Simulation summary

DFT (r2SCAN) predicts that Y2NiFeO6 (P21/c) has an energy above competing phases of 7 meV/atom.
DFT-PBEsol predicts that BaPtP (barium platinum phosphide) (P-6m2) has a density of 8.57 g/cm³ and a states at Fermi level of 0.51 per eV per atom.
DFT-PBEsol gives TaWN (tantalum tungsten nitride) (P3m1) a resistivity at 300 K of 35.5 μΩ cm.
r²SCAN+rVV10 gives PdSeS (P2_1/c) a density of 5.84 g/cm³, an energy above competing phases of 22 meV/atom and a cohesive energy of 3.72 eV/atom.
DFT (LDA) gives rock-salt zirconium nitride a density of states within about 0.4 eV of the Fermi level of 0.315 states/eV per atom.
Tersoff (force field) gives zinc oxide (ZnO) (+3.6% biaxial strain in the (0001) plane) an energy relative to the unstrained cell of 20.81 meV/atom and a mean in-plane stress, positive in tension of 7.581 GPa.
DFT (r2SCAN) gives PrMn2Sb3O12 (P2) (remark: 4f moments left out) a largest atomic moment of 4.31 μB, a magnetisation of 0.00 T and a lead of parallel spins over the best other order of -4 meV per magnetic atom.
PET-OMAD-S (machine-learned potential) gives WSiC2 (R3m) an elastic constant C44 of 58.63 GPa, a Poisson's ratio (Hill average) of 0.340, a longitudinal speed of sound in a polycrystal of 6.290 km/s, a transverse speed of sound in a polycrystal of 3.099 km/s and an elastic Debye temperature of 459.0 K.
DFT (r2SCAN) gives Pd6Pt9P2 (palladium platinum phosphide) (R-3) (no spin) a volume of 15.2 Å³ per atom.
GFN1-xTB (tight binding) predicts that CaF2-type cobalt disilicide (-0.75% uniaxial strain along [001]) has a lowest optical phonon at the zone centre (negative if imaginary) of 304.5 cm⁻¹.
r²SCAN hyperfine tensor gives NV⁻ in diamond with cap Si+Si+Si at (+1.2, +1.2, 0)% strain a dipolar coupling b of ¹³C at C1 of 28.6 MHz.
PBEsol+DMFT at 600 K, paramagnetic gives Sr2MgMn2P2O2 (I4/mmm) (double counting: following, kelvin: 600) a gap of the paramagnet by DMFT of 0.9 eV, a paramagnet's largest lasting local moment along one axis by DMFT of 4.4 μB and a largest instantaneous local moment along one axis by DMFT of 4.48 μB.